DFT results

1. KAuO2 (space group C2/m): HSE06+BSE lowest direct exciton binding energy 2.041 eV
2. BaMgAg₂V₂O₈ (space group P3̄), ε_[0001] = +1.6%, uniaxial: HSE06+BSE lowest direct exciton binding energy 1.041 eV, excitation energy of the lowest-lying bright excitonic state 3.710 eV, n_BSE(589 nm) 2.170
3. ScHfNbO₆ (space group P3̄1c): HSE06+BSE lowest direct exciton binding energy 0.844 eV, excitation energy of the lowest-lying bright excitonic state 4.030 eV, n_BSE(589 nm) 2.281
4. Ag2VPO6 (space group C2/m): HSE06+BSE lowest direct exciton binding energy 0.938 eV, excitation energy of the lowest-lying bright excitonic state 2.890 eV
5. alpha-cristobalite GeO2 (space group P41212): HSE06+BSE lowest direct exciton binding energy 0.992 eV, n_BSE(589 nm) 1.744 [observed: GeO2 (phase not stated): refractive index 2.016 (at 589 nm, cation coordination 6, mean if anisotropic)]
6. monoclinic fergusonite LuNbO₄, ε_[010] = -1%, uniaxial: HSE06+BSE (remark: doubtful) lowest direct exciton binding energy 0.838 eV, excitation energy of the lowest-lying bright excitonic state 4.963 eV, n_BSE(589 nm) 2.245
7. La₂AsPO₈ (space group I4̄), ε_[100] = +2%, uniaxial: HSE06+BSE (remark: doubtful) lowest direct exciton binding energy 1.037 eV, excitation energy of the lowest-lying bright excitonic state 5.531 eV, n_BSE(589 nm) 1.932
8. CaTiF₆ (space group Fm3̄m), ε_[110] = +1%, uniaxial: HSE06+BSE lowest direct exciton binding energy 3.773 eV, excitation energy of the lowest-lying bright excitonic state 4.504 eV, n_BSE(589 nm) 1.564